Computed values

DFT-r2SCAN run on orthorhombic LaGaO3 (Pnma) finished: density ρ = 7.21 g/cm3, formation energy with respect to competing phases = -16 meV per atom, cohesive energy (E_coh) = 6.02 eV/atom; vs experiment: density 7.208 g/cm³ (perovskite, from unit-cell volume)
DFT-r2SCAN run on Cu2Mn (Pmma, no. 51) finished: density ρ = 8.11 g/cm3, formation energy with respect to competing phases = 36 meV per atom, cohesive energy (E_coh) = 3.70 eV/atom, DOS at the Fermi level = 0.33 per eV per atom
DFT-r2SCAN run on O5Sb2Sn2 (C2221, no. 20) finished: density ρ = 6.40 g/cm3, formation energy with respect to competing phases = 45 meV per atom, cohesive energy (E_coh) = 4.33 eV/atom, DOS at the Fermi level = 0.02 per eV per atom
DFT-r2SCAN run on BiPt5Si (P4/mmm, no. 123) (remark: elastically unstable) finished: density ρ = 17.2 g/cm3
DFT-HSE06 run on CdTe2Zn (Pmc21, no. 26) finished: density ρ = 5.603 g/cm3, nearest-neighbor distance averaged over all atoms = 2.707 angstrom, lattice constant a = 4.474 angstrom, length of lattice vector b = 7.784 angstrom, lattice constant c = 7.368 angstrom, mean bond length at the Zn site for 4-fold coordination = 2.676 angstrom
r2SCAN+rVV10 run on a-As11Ge16Se73 (remark: a learned potential made the glass) finished: density ρ = 4.275 g/cm3, elastic modulus = 14.307 GPa, average coordination number = 2.431, mean bond length ⟨d⟩ = 2.389 angstrom, energy of formation = -0.096 eV/atom
DFT-r2SCAN run on Au2O5Ru (Cmmm, no. 65) finished: density ρ = 8.26 g/cm3, formation energy with respect to competing phases = 34 meV per atom, cohesive energy (E_coh) = 3.92 eV/atom
DFT-r2SCAN run on amorphous Ta64Ca16Fe11Au9 (remark: a learned potential made the glass) finished: density ρ = 12.061 g/cm3, energy of formation = 0.188 eV/atom
DFT-r2SCAN run on Ag8Ba2Cd6Pt3 (R-3m, no. 166) finished: density ρ = 9.88 g/cm3, formation energy with respect to competing phases = 47 meV per atom, cohesive energy (E_coh) = 2.94 eV/atom, DOS at the Fermi level = 0.31 per eV per atom
DFT-r2SCAN run on chalcopyrite copper indium telluride finished: density ρ = 5.94 g/cm3, formation energy with respect to competing phases = -34 meV per atom, cohesive energy (E_coh) = 3.07 eV/atom; vs experiment: density 6.1 g/cm³ (chalcopyrite), cohesive energy 2.78 eV per atom (heat of atomization)
r2SCAN+rVV10 run on a-Ge13Sb54Te33 (remark: a learned potential made the glass) finished: density ρ = 5.942 g/cm3, elastic modulus = 29.425 GPa, average coordination number = 2.950, mean bond length ⟨d⟩ = 2.837 angstrom, energy of formation = 0.071 eV/atom
DFT-r2SCAN run on L12 hafnium trialuminide finished: density ρ = 6.43 g/cm3, cohesive energy (E_coh) = 4.69 eV/atom, DOS at the Fermi level = 0.41 per eV per atom; vs experiment: HfAl3 (I4/mmm): density 6.31 g/cm³ (X-ray)
r2SCAN+rVV10 run on H6MoO6Y6 (R-3, no. 148) finished: density ρ = 4.84 g/cm3, formation energy with respect to competing phases = 155 meV per atom, cohesive energy (E_coh) = 5.57 eV/atom
r2SCAN+rVV10 run on scandium(III) sulfide (P21/m, no. 11) finished: density ρ = 2.88 g/cm3, formation energy with respect to competing phases = 73 meV per atom, cohesive energy (E_coh) = 5.67 eV/atom; vs experiment: Sc2S3 (Fddd): density 2.91 g/cm³, cohesive energy 5.71 eV per atom (heats of formation)
r2SCAN+U run on Ba4FeO30Ta10 (Imm2, no. 44) finished: density ρ = 7.93 g/cm3
DFT-r2SCAN run on F6PtTl2 (P-3m1, no. 164) finished: density ρ = 8.13 g/cm3, cohesive energy (E_coh) = 3.54 eV/atom